- TaMo5 in C2/m: r2SCAN+SOC unit-cell volume (Z = 2) 191.6 Å³
- InSSc2 in R-3m, rhombohedral: r2SCAN+rVV10 unit-cell volume (hexagonal axes, Z = 3) 247.8 Å³
- HfTi2C3 in P3m1: DFT (r2SCAN) unit-cell volume (Z = 1) 84.29 Å³, volume per atom 14.05 Å³
- Ba2Ni2Zn in Immm: DFT (r2SCAN) unit-cell volume (10 atoms) 255.2 Å³
- L21 AgAuZn2: PET-MAD-S 1.6 (machine-learned potential) unit-cell volume (16 atoms) 248.9 Å³
- KCuH3 in I4/mmm: DFT (r2SCAN) unit-cell volume (Z = 4) 236.0 Å³
- Pb3S5Sn2 in C2/m, monoclinic: DFT (r2SCAN) unit-cell volume (Z = 2) 516.7 Å³
- HfI2S2 in P-1, triclinic: rev-vdW-DF2 unit-cell volume 300.1 Å³, number of atoms in the cell 10
- ordered SrZn0.5Cd1.5GeSi in C2, monoclinic: DFT-PBEsol unit-cell volume 433.6 Å³, number of atoms in the cell 20
- Au4CaSc3 in R-3m, rhombohedral: DFT (r2SCAN) unit-cell volume (hexagonal axes, Z = 3) 487.2 Å³
- Cu3Au-type Ir3Sc: DFT (r2SCAN) unit-cell volume (Z = 1) 60.37 Å³, volume per atom 15.09 Å³
- CoGe2Pd3Si2 in P4mm, tetragonal: PET-OMat-S (machine-learned potential) unit-cell volume 115.8 Å³, number of atoms in the cell 8
- Nb3Si4Ti3 in Amm2, orthorhombic: DFT-PBEsol unit-cell volume (Z = 2) 303.8 Å³
- RbKPtF6 in P312: hybrid DFT (HSE06) unit-cell volume (9 atoms) 188.4 Å³, volume per atom 20.94 Å³
- Mo4SSe7 in Pm, monoclinic: PBE+D3(BJ) unit-cell volume 233.2 Å³, number of formula units Z 1, volume per atom 19.44 Å³
- Cs2I6Th in Fm-3m, cubic: DFT (r2SCAN) unit-cell volume (Z = 4) 1801 Å³
- tetragonal Mo2B in I4/mcm: hybrid DFT (HSE06) unit-cell volume (12 atoms) 143.7 Å³
- anatase HfO2 in I41/amd: DFT-PBE unit-cell volume (Z = 4) 170.4 Å³, volume per atom 14.20 Å³
- AlIn2LaO6 in R-3, rhombohedral: DFT-PBEsol unit-cell volume (hexagonal axes) 414.0 Å³, number of formula units Z 3
- Pd in Fm-3m: DFT-PBEsol unit-cell volume (4 atoms) 58.08 Å³, volume per atom 14.52 Å³
- SbScSe3 in R3m, rhombohedral: DFT-PBEsol unit-cell volume (hexagonal axes) 368.5 Å³, number of formula units Z 3, volume per atom 24.57 Å³
- rh-In2O3: DFT-PBEsol unit-cell volume (hexagonal axes) 383.7 Å³, number of atoms in the cell 30
- Li2Se3Sn2 in P21/c, monoclinic: r2SCAN+rVV10 unit-cell volume 684.0 Å³, number of formula units Z 4
- B2Sc2Se in P-6m2, hexagonal: DFT (r2SCAN) unit-cell volume 68.65 Å³, number of atoms in the cell 5